Simulation summary

* Ag2MgSnSe4 [I-42m]: r2SCAN+rVV10 and r2SCAN highest thickness-shear piezoelectric coupling K² 4.1 %, thin-film piezo coefficient e31f (max.) 0.30 C/m², max. energy harvesting FoM 1.0 GPa
* MgZr2Co3 [P4/mmm]: r²SCAN net spin moment 0.00 μB per atom
* Mn8Si [Fmm2]: r²SCAN m(Si) -0.06 Bohr magnetons
* TlPbPS4 [Pnma]: r2SCAN+rVV10 enthalpy of formation -0.55 eV per atom
* Ti3ZnCo2 [P4/mmm]: PET-OMat-S (machine-learned potential) lowest optical-branch frequency at the BZ center (negative for an imaginary mode) 85.38 cm^-1
* Mn2Fe3Al4 [P-3m1], at 8 GPa: PBEsol+SOC net spin moment 0.66 μB per atom
* elpasolite K2NaCrF6: r2SCAN+U and HSE06 (remark: has imaginary modes) electronic contribution to the dielectric constant 2.05, ε_ion 4.75, index of refraction 1.43, optical birefringence 0.000, reflectivity below the band gap 0.032, clamped-ion polarisability 8.66 Å³ per formula unit
* SiAsTe3 [R-3]: r2SCAN+rVV10 silicon electric field gradient (Vzz) -3.04 ×10²¹ V/m², (Vxx − Vyy)/Vzz at the Si site 0.00, arsenic electric field gradient (Vzz) 3.39 ×10²¹ V/m², (Vxx − Vyy)/Vzz at the As site 0.00, As quadrupolar coupling constant CQ (absolute value) 25.5 MHz, max. NQR freq. (As) 12.8 MHz